{"formula": "MgInZr8Cu2", "sg": "I4/mmm", "xc": "PET-OMat-S (machine-learned potential)", "bulk elastic modulus [GPa]": 81}